First-principles data

Q: What does r²SCAN give for RbAc2Ag5Sn in No. 187?
A: The volume of the conventional unit cell is 270.6 Å³ and the number of formula units Z is 1.

Task: estimate the PET-OMAD-S (machine-learned potential) result for LiBaP in Cmcm.
Answer: conventional cell volume 297.5 Å³ and number of atoms in the cell 12

Task: estimate the PET-OMat-S (machine-learned potential) result for Zr2CoRuSi2 in No. 12.
Answer: unit cell volume (Z = 2) 187.0 Å³

Task: estimate the r2SCAN+SOC result for ZrHf2Ru3 in No. 123.
Answer: unit cell volume (6 atoms) 101.9 Å³

Q: What does r2SCAN+D4 give for Hg3MoO4 in C2/m?
A: The unit cell volume is 604.2 Å³, the number of formula units Z is 4 and the volume per atom is 18.88 Å³.

Task: estimate the GGA-PBEsol result for GaVO4 in No. 141.
Answer: cell volume (24 atoms) 276.1 Å³

Q: What does MS-PBEl give for Hf4AuZnN2 in No. 187?
A: The cell volume V is 124.4 Å³, the number of formula units Z is 1 and the volume per atom is 15.55 Å³.

Q: What does r2SCAN+rVV10 give for Mg6AsPN2 in No. 31?
A: The volume of the conventional unit cell (Z = 2) is 291.4 Å³ and the volume per atom is 14.57 Å³.

Q: What does r2SCAN+rVV10 give for BaSn2S3 in No. 6?
A: The volume of the conventional unit cell is 640.8 Å³ and the number of formula units Z is 4.

Task: estimate the GGA-PBEsol result for CoSi2 in No. 191.
Answer: unit cell volume 36.67 Å³, number of atoms in the cell 3 and volume per atom 12.22 Å³

Task: estimate the rev-vdW-DF2 result for 3R-TaS2 in No. 160.
Answer: unit-cell volume (hexagonal axes, 9 atoms) 174.1 Å³

Q: What does GGA-PBEsol give for Ti3Ir3Ge2Si in No. 143?
A: The unit cell volume (Z = 1) is 133.6 Å³ and the volume per atom is 14.85 Å³.

Q: What does PET-OMAD-S (machine-learned potential) give for Ga3N2Sb in No. 119?
A: The unit cell volume (12 atoms) is 193.9 Å³ and the volume per atom is 16.16 Å³.

Q: What does GGA-PBEsol give for SnSi3 in No. 160?
A: The volume of the conventional unit cell (hexagonal axes) is 559.7 Å³, the number of formula units Z is 6 and the volume per atom is 23.32 Å³.

Task: estimate the GGA-PBEsol result for TiNbCN in C2/m.
Answer: unit-cell volume (Z = 8) 326.9 Å³

Q: What does r2SCAN+rVV10 give for Pb2TeSe in No. 166?
A: The volume of the unit cell (hexagonal axes) is 377.4 Å³ and the number of formula units Z is 3.